Calculated properties

tin(II) tetrafluoroborate [Fm-3m]
functional: r2SCAN, calibrated
isomer shift of ¹¹⁹Sn: 4.91 mm/s